Computed values

Hf2CS MAX phase by DFT (r2SCAN) => ρ × λ (worst axis) 45.3 ×10⁻¹⁶ Ω m²
Ba6AgIn5 [#65] by DFT (r2SCAN) => ρ × λ (worst axis) 28.5 ×10⁻¹⁶ Ω m²
TaNb4S8 [P63/mmc] by DFT (r2SCAN) => ρ × λ (worst axis) 113 ×10⁻¹⁶ Ω m², charge-current spin polarization Pj 18 %
La2Rh4SnP3 [#115] by DFT (r2SCAN) => ρ × λ (worst axis) 21.0 ×10⁻¹⁶ Ω m²
Mg4Ga5Sn [#123] by DFT (r2SCAN) => ρ × λ (worst axis) 11.8 ×10⁻¹⁶ Ω m²
Fe3Ni [#10] by DFT (r2SCAN) => ρ × λ (worst axis) 11.3 ×10⁻¹⁶ Ω m², charge-current spin polarization Pj 64 %
Lu2Mo3Si4 [#62] by DFT (r2SCAN) => ρ × λ (worst axis) 134 ×10⁻¹⁶ Ω m²
Y2CuSe [Cmcm] by DFT (r2SCAN) => ρ × λ (worst axis) 56.5 ×10⁻¹⁶ Ω m²
Y3Te2S [#164] by r2SCAN+rVV10 => ρ × λ (worst axis) 19.2 ×10⁻¹⁶ Ω m²
Y2CuGa3 [#69] by DFT (r2SCAN) => ρ × λ (worst axis) 19.4 ×10⁻¹⁶ Ω m²
Fe3Rh4 [#139] by DFT (r2SCAN) => ρ × λ (worst axis) 21.5 ×10⁻¹⁶ Ω m², charge-current spin polarization Pj 54 %
SrPtAs [#109] by DFT (r2SCAN) => ρ × λ (worst axis) 29.3 ×10⁻¹⁶ Ω m²